Calculated properties

Within GGA-PBEsol, Ba2Ir2RhAuB4 (C222, #21) is found to have a cell volume of 344.7 Å³ and a number of formula units Z of 2.
Within r²SCAN, MnFeCoB (F-43m) is found to have a cell volume (16 atoms) of 151.8 Å³.
Al (Fm-3m) was studied in MS2, where its cell volume (4 atoms) equals 65.00 Å³ and its volume per atom equals 16.25 Å³.
MgMn2HgSTe3 (Pm, #6) was studied in r²SCAN (remark: not the ground state), where its cell volume equals 245.4 Å³ and its number of formula units Z equals 1.
PtAs (P-3m1, #164) was studied in r²SCAN, where its cell volume equals 77.56 Å³ and its number of formula units Z equals 2.
Co3NiSi8 (C2/m, #12) was studied in r²SCAN, where its cell volume (24 atoms) equals 301.4 Å³.
Sn5Te4 (I4/mmm, #139) was studied in r²SCAN, where its cell volume (18 atoms) equals 630.7 Å³ and its volume per atom equals 35.04 Å³.
thortveitite-type Mn2P2O7 (C2/m) was studied in BLYP, where its cell volume (22 atoms) equals 266.9 Å³ and its volume per atom equals 12.13 Å³.
Within r²SCAN, Ag3Au3Sn2 (P-6m2) is found to have a cell volume of 152.1 Å³ and a number of atoms in the cell of 8.
Within r2SCAN+rVV10, 1T-cobalt ditelluride is found to have a cell volume of 67.41 Å³ and a number of formula units Z of 1.
Within GGA-PBEsol, Hf2Ni8ZnP (Pmmm, #47) is found to have a cell volume (12 atoms) of 148.3 Å³.
Within PBE+D3(BJ), Mo3WS4Se4 (R3m) is found to have a cell volume (hexagonal axes, 36 atoms) of 659.7 Å³.